Calculated properties

[r2SCAN+D3] monoclinic ZrO₂ [P2₁/c]: cell volume = 140.3 Å³, number of formula units Z = 4, volume per atom = 11.69 Å³
[r2SCAN+rVV10] AlSiSe3 [P-31m]: cell volume = 228.0 Å³, number of atoms in the cell = 10, volume per atom = 22.80 Å³